{"compound": "K2NaAlAs2", "space_group": "Ibam", "method": "r2SCAN+rVV10", "isochoric heat capacity CV at T = 50 K [J/(mol K)]": 51.0, "isochoric heat capacity CV at T = 100 K [J/(mol K)]": 100.2, "isochoric heat capacity CV at T = 200 K [J/(mol K)]": 132.6, "isochoric heat capacity CV at T = 298 K [J/(mol K)]": 141.6, "isochoric heat capacity CV at T = 600 K [J/(mol K)]": 147.6, "isochoric heat capacity CV at T = 1000 K [J/(mol K)]": 148.8}